First-principles data

Task: estimate the HSE06 hybrid DFT result for C on O's site next to C on O's site in monoclinic ZrO2 (P21/c) (remark: a level of C_O–C_O may be missing).
Answer: metastable (+5/+4) thermodynamic transition level above the valence band edge 1.03 eV, metastable (+5/+4) thermodynamic transition level below the conduction band edge 4.18 eV, metastable (+4/+3) thermodynamic transition level above the valence band edge 3.55 eV, metastable (+4/+3) thermodynamic transition level below the conduction band edge 1.66 eV, metastable (+3/+2) thermodynamic transition level above the valence band edge 1.21 eV and metastable (+3/+2) thermodynamic transition level below the conduction band edge 3.99 eV

Task: estimate the HSE06 hybrid DFT result for In on Hf's site next to S on O's site in monoclinic HfO2 (P21/c) (remark: a level of In_Hf–S_O may be missing).
Answer: metastable (+1/0) thermodynamic transition level above the valence band edge 2.72 eV, metastable (+1/0) thermodynamic transition level below the conduction band edge 2.97 eV, metastable (0/−1) thermodynamic transition level above the valence band edge 1.65 eV and metastable (0/−1) thermodynamic transition level below the conduction band edge 4.04 eV

Q: What does r2SCAN meta-GGA give for Mg on Al's site next to Si on Al's site in alpha-Al2O3 (R-3c)?
A: The metastable (0/−1) thermodynamic transition level above the valence band edge is 7.16 eV and the metastable (−1/−2) thermodynamic transition level above the valence band edge is 6.02 eV.

Q: What does HSE06 hybrid DFT give for Li on Ga's site next to N on O's site in beta-Ga2O3 (C2/m) (remark: Li_Ga–N_O(+5) has rearranged away from the named sites; the host may rearrange around Li_Ga–N_O(+5); Li_Ga–N_O(+5) may not be converged)?
A: The metastable (+5/+4) thermodynamic transition level above the valence band edge is 1.01 eV and the metastable (+5/+4) thermodynamic transition level below the conduction band edge is 3.18 eV.

Task: estimate the r2SCAN meta-GGA result for Al_Si-F_O in low quartz (SiO2).
Answer: metastable (0/−1) thermodynamic transition level above the valence band edge 6.40 eV and metastable (−1/−2) thermodynamic transition level above the valence band edge 5.29 eV